At the r2SCAN level, K2PtC2 [#164] shows an electrons per atom (filled shells, K 3p) of 6.0, a band centre from the valence band top (filled shells, K 3p) of -14.30 eV, an electrons per atom (filled shells, Pt 5d) of 9.0, a band centre from the valence band top (filled shells, Pt 5d) of -1.98 eV, an electrons per atom (filled shells, C 2p) of 3.3 and a band centre from the valence band top (filled shells, C 2p) of -3.90 eV.
At the r2SCAN+rVV10 level, FrSrAt3 [#63] shows an electrons per atom (filled shells, At 6p) of 5.7 and a band centre from the valence band top (filled shells, At 6p) of -0.99 eV.
According to r2SCAN+rVV10, W2TeS3 [P-6m2] has an electrons per atom (filled shells, S 3p) of 4.3 and a band centre from the valence band top (filled shells, S 3p) of -5.08 eV.
At the r2SCAN level, PdCu2Ga3 [#26] shows an electrons per atom (filled shells, Pd 4d) of 9.3, a band centre from the Fermi level (filled shells, Pd 4d) of -3.76 eV, an electrons per atom (filled shells, Cu 3d) of 9.7, a band centre from the Fermi level (filled shells, Cu 3d) of -3.62 eV, an electrons per atom (filled shells, Ga 4s) of 1.2 and a band centre from the Fermi level (filled shells, Ga 4s) of -6.61 eV.
According to r2SCAN, Ba(O2)3 [#15] has an electrons per atom (filled shells, Ba 5p) of 6.0, a band centre from the valence band top (filled shells, Ba 5p) of -11.99 eV, an electrons per atom (filled shells, O 2p) of 4.0 and a band centre from the valence band top (filled shells, O 2p) of -5.11 eV.
According to r2SCAN, AcPt3Zn2 [P6/mmm] has an electrons per atom (filled shells, Ac 6d) of 2.4, a band centre from the Fermi level (filled shells, Ac 6d) of -3.61 eV, an electrons per atom (filled shells, Ac 5f) of 0.6, a band centre from the Fermi level (filled shells, Ac 5f) of -3.36 eV, an electrons per atom (filled shells, Pt 5d) of 9.1 and a band centre from the Fermi level (filled shells, Pt 5d) of -3.48 eV.
According to r2SCAN, Ce5N4F [#12] has an electrons per atom (filled shells, Ce 5d) of 1.7, a band centre from the Fermi level (filled shells, Ce 5d) of -2.68 eV, an electrons per atom (filled shells, Ce 4f) of 1.1, a band centre from the Fermi level (filled shells, Ce 4f) of -0.80 eV, an electrons per atom (filled shells, N 2p) of 3.9 and a band centre from the Fermi level (filled shells, N 2p) of -3.21 eV.
According to r2SCAN, Ba2ScAlO5 [#8] has an electrons per atom (filled shells, Ba 5p) of 5.9, a band centre from the valence band top (filled shells, Ba 5p) of -11.13 eV, an electrons per atom (filled shells, Sc 3d) of 1.3, a band centre from the valence band top (filled shells, Sc 3d) of -2.42 eV, an electrons per atom (filled shells, Al 3p) of 0.7 and a band centre from the valence band top (filled shells, Al 3p) of -3.11 eV.
According to r2SCAN, SrCaBiSbO6 [#16] has an electrons per atom (filled shells, Sb 5p) of 1.1, a band centre from the valence band top (filled shells, Sb 5p) of -5.09 eV, an electrons per atom (filled shells, O 2p) of 5.2 and a band centre from the valence band top (filled shells, O 2p) of -2.86 eV.
At the r2SCAN level, La3YCu4 [#123] shows an electrons per atom (filled shells, Cu 3d) of 9.7 and a band centre from the Fermi level (filled shells, Cu 3d) of -3.07 eV.
At the r2SCAN+U level, MgFeV(P2O7)2 [#1] shows an electrons per atom (filled shells, O 2p) of 5.1 and a band centre from the valence band top (filled shells, O 2p) of -4.37 eV.
At the r2SCAN level, Sc2MgAg3 [#164] shows an electrons per atom (filled shells, Sc 3d) of 1.9, a band centre from the Fermi level (filled shells, Sc 3d) of -1.76 eV, an electrons per atom (filled shells, Ag 4d) of 9.8 and a band centre from the Fermi level (filled shells, Ag 4d) of -5.34 eV.
At the r2SCAN level, RhGa12Al6 [#2] shows an electrons per atom (filled shells, Al 3p) of 1.9 and a band centre from the Fermi level (filled shells, Al 3p) of -4.32 eV.
At the r2SCAN level, Cs3Na2CuF9 [#164] shows an electrons per atom (filled shells, Cs 5p) of 5.9, a band centre from the Fermi level (filled shells, Cs 5p) of -4.29 eV, an electrons per atom (filled shells, Cu 3d) of 8.6, a band centre from the Fermi level (filled shells, Cu 3d) of -3.20 eV, an electrons per atom (filled shells, F 2p) of 5.7 and a band centre from the Fermi level (filled shells, F 2p) of -1.27 eV.
At the r2SCAN level, Ti2NbCu2Zn5 [#127] shows an electrons per atom (filled shells, Ti 3d) of 3.1, a band centre from the Fermi level (filled shells, Ti 3d) of -1.67 eV, an electrons per atom (filled shells, Nb 4d) of 5.0, a band centre from the Fermi level (filled shells, Nb 4d) of -1.90 eV, an electrons per atom (filled shells, Cu 3d) of 9.7 and a band centre from the Fermi level (filled shells, Cu 3d) of -3.99 eV.
According to r2SCAN+rVV10, C2H6N4O [#14] has an electrons per atom (filled shells, N 2p) of 4.0 and a band centre from the valence band top (filled shells, N 2p) of -4.85 eV.
According to r2SCAN+U, Sr3CoNbO7 [#8] has an electrons per atom (filled shells, Co 3d) of 6.8, a band centre from the valence band top (filled shells, Co 3d) of -4.72 eV, an electrons per atom (filled shells, Nb 4d) of 2.6, a band centre from the valence band top (filled shells, Nb 4d) of -5.27 eV, an electrons per atom (filled shells, O 2p) of 5.1 and a band centre from the valence band top (filled shells, O 2p) of -2.98 eV.
According to r2SCAN, Ni3ZnGa3 [#230] has an electrons per atom (filled shells, Ni 3d) of 8.9, a band centre from the Fermi level (filled shells, Ni 3d) of -2.20 eV, an electrons per atom (filled shells, Zn 3d) of 10, a band centre from the Fermi level (filled shells, Zn 3d) of -7.56 eV, an electrons per atom (filled shells, Ga 4s) of 1.2 and a band centre from the Fermi level (filled shells, Ga 4s) of -7.39 eV.
At the r2SCAN level, ZrTaGa2 [Pnma] shows an electrons per atom (filled shells, Ga 4p) of 2.3 and a band centre from the Fermi level (filled shells, Ga 4p) of -3.13 eV.
At the r2SCAN level, K2Cd2PoO6 [#12] shows an electrons per atom (filled shells, K 3p) of 6.0, a band centre from the valence band top (filled shells, K 3p) of -12.11 eV, an electrons per atom (filled shells, Cd 4d) of 10, a band centre from the valence band top (filled shells, Cd 4d) of -6.34 eV, an electrons per atom (filled shells, Po 6p) of 1.4 and a band centre from the valence band top (filled shells, Po 6p) of -4.16 eV.
According to r2SCAN, MgTiCu4 [P4/mmm] has an electrons per atom (filled shells, Ti 3d) of 3.0, a band centre from the Fermi level (filled shells, Ti 3d) of -1.95 eV, an electrons per atom (filled shells, Cu 3d) of 9.7 and a band centre from the Fermi level (filled shells, Cu 3d) of -3.24 eV.
According to r2SCAN, NbIrCuIn [#216] has an electrons per atom (filled shells, In 5s) of 1.1, a band centre from the valence band top (filled shells, In 5s) of -7.06 eV, an electrons per atom (filled shells, In 5p) of 2.5 and a band centre from the valence band top (filled shells, In 5p) of -3.67 eV.
According to r2SCAN, Mn4Pt15Ga [#123] has an electrons per atom (filled shells, Mn 3d) of 5.5, a band centre from the Fermi level (filled shells, Mn 3d) of -2.85 eV, an electrons per atom (filled shells, Pt 5d) of 9.0, a band centre from the Fermi level (filled shells, Pt 5d) of -3.47 eV, an electrons per atom (filled shells, Ga 4s) of 1.3 and a band centre from the Fermi level (filled shells, Ga 4s) of -7.05 eV.
At the r2SCAN level, Co19Si8B4 [#5] shows an electrons per atom (filled shells, Co 3d) of 7.9, a band centre from the Fermi level (filled shells, Co 3d) of -2.47 eV, an electrons per atom (filled shells, Si 3p) of 3.0, a band centre from the Fermi level (filled shells, Si 3p) of -4.90 eV, an electrons per atom (filled shells, B 2p) of 2.7 and a band centre from the Fermi level (filled shells, B 2p) of -5.37 eV.